formula, space group, system, functional, tensile surface stress averaged over directions [N/m]
Pt5ZnP, P4/mmm, "(101) surface, ending in half a plane of Pt over Pt and Pt", DFT-r2SCAN, 0.9
(111)-oriented Heusler Ni2ZrIn surface, -, "terminated by a half layer of In, with Ni beneath", DFT-r2SCAN, 2.2
(01-12)-oriented LiFe6Ge4 surface, R-3m, "terminated by a half layer of Li, with Fe beneath", DFT-r2SCAN, 1.5
(10-11)-oriented Co3GaGe2 surface, P6/mmm, "terminated by a half layer of Co, with Ge beneath", DFT-r2SCAN, 1.0